We ran r2SCAN on Ag2ZnSiS4 [I-4] and found that its volume of the unit cell (Z = 2) is 332.3 Å³ and its volume per atom is 20.77 Å³.
When Co7ZnSi16 [Fm-3m] is calculated with r2SCAN, the volume of the unit cell (Z = 4) is 1229 Å³.
We ran GFN1-xTB (tight binding) on AlGaInP₃ [Pmm2, No. 25] and found that its volume of the unit cell is 277.3 Å³, its number of formula units Z is 2 and its volume per atom is 23.11 Å³.
We ran LDA on rhombohedral germanium selenide [R3m, No. 160] and found that its volume of the unit cell (hexagonal axes, 6 atoms) is 127.2 Å³.
When Ni21Zn2B6 [Fm-3m] is calculated with r2SCAN, the volume of the unit cell (116 atoms) is 1115 Å³.
We ran r2SCAN on La₃O₇P [C2/m, No. 12] and found that its volume of the unit cell (Z = 12) is 2120 Å³.
We ran HSE06+D3 on C20H16Br2 [P-1] and found that its volume of the unit cell (38 atoms) is 405.0 Å³.
We ran r2SCAN on MgLaAuGa [F-43m] and found that its volume of the unit cell is 364.4 Å³ and its number of atoms in the cell is 16.
We ran r2SCAN on Al₂Ge₂Mg [P-3m1, No. 164] and found that its volume of the unit cell (Z = 1) is 97.95 Å³.
We ran PBEsol on MgCu2SiSe4 [Pmn21] and found that its volume of the unit cell (Z = 2) is 347.2 Å³.
When Bi₂In₂Se₅ [P-3m1, No. 164] is calculated with r2SCAN+rVV10, the volume of the unit cell (9 atoms) is 264.5 Å³.
When S₅Sc₄Te [C2, No. 5] is calculated with r2SCANh, the volume of the unit cell is 451.2 Å³, the number of formula units Z is 2 and the volume per atom is 22.56 Å³.
We ran SOGGA on Nb5Ta [C2/m] and found that its volume of the unit cell is 208.9 Å³ and its number of atoms in the cell is 12.
We ran HSE06+D3 on Rb2WS4 [P21/m] and found that its volume of the unit cell is 403.3 Å³ and its number of atoms in the cell is 14.
We ran SevenNet-l3i5 (machine-learned potential) on IrO₄W [Cmmm, No. 65] and found that its volume of the unit cell is 139.6 Å³ and its number of formula units Z is 2.
When SnSr [Cmcm, No. 63] is calculated with r2SCAN, the volume of the unit cell (16 atoms) is 558.4 Å³.
When BiCoO₆Y [P-1, No. 2] is calculated with r2SCAN+U+rVV10, the volume of the unit cell is 432.0 Å³ and the number of atoms in the cell is 36.
When Mg₃Pd₄Sb [Im-3m, No. 229] is calculated with OFR2, the volume of the unit cell is 256.5 Å³ and the number of atoms in the cell is 16.
We ran revPBE on hexagonal yttrium orthoaluminate and found that its volume of the unit cell (Z = 2) is 122.3 Å³ and its volume per atom is 12.23 Å³.
When LiPo₂Y [R-3m, No. 166] is calculated with r2SCAN, the volume of the unit cell (hexagonal axes, 12 atoms) is 374.0 Å³ and the volume per atom is 31.17 Å³.
We ran revTPSS on TmZn [Pm-3m] and found that its volume of the unit cell (Z = 1) is 41.54 Å³ and its volume per atom is 20.77 Å³.
We ran r2SCAN on In4As3Sb [P3m1] and found that its volume of the unit cell is 241.3 Å³ and its number of formula units Z is 1.
We ran r2SCAN+D3(BJ) on selenium dioxide [P1, No. 1] and found that its volume of the unit cell (Z = 2) is 94.25 Å³.
When vulcanite copper monotelluride [Pmmn, No. 59] is calculated with LDA, the volume of the unit cell is 84.68 Å³ and the number of formula units Z is 2.
We ran r2SCAN on NbNi5Cu2 [I4/mmm] and found that its volume of the unit cell is 185.4 Å³, its number of atoms in the cell is 16 and its volume per atom is 11.59 Å³.
We ran r2SCAN+U on Cu₃HfO₁₁Ta₃ [R-3c, No. 167] and found that its volume of the unit cell (hexagonal axes, 108 atoms) is 1285 Å³ and its volume per atom is 11.90 Å³.
We ran PBEsol+D3(BJ) on B2 AgMg [Pm-3m, No. 221] and found that its volume of the unit cell is 33.46 Å³ and its number of formula units Z is 1.
We ran PBEsol on AsNb₂P [Imm2, No. 44] and found that its volume of the unit cell is 130.7 Å³, its number of atoms in the cell is 8 and its volume per atom is 16.34 Å³.
We ran r2SCAN+rVV10 on uranyl metavanadate [Pban, No. 50] and found that its volume of the unit cell (44 atoms) is 559.7 Å³.
When HfN₃Ti₂ [C2/c, No. 15] is calculated with RPBE, the volume of the unit cell is 255.5 Å³, the number of formula units Z is 4 and the volume per atom is 10.64 Å³.
When Ba₃Ho₂P₄S₁₆ [Pbcn, No. 60] is calculated with MS2, the volume of the unit cell is 2520 Å³ and the number of formula units Z is 4.
We ran r2SCAN on CrNbPt₅ [Pm, No. 6] and found that its volume of the unit cell (28 atoms) is 427.8 Å³.